First-principles data

## InGeSe3 (space group P-31m)
HSE06 with spin–orbit coupling results
undoped conductivity over relaxation time (900 K): 0.0017 ×10¹⁸ per Ω m s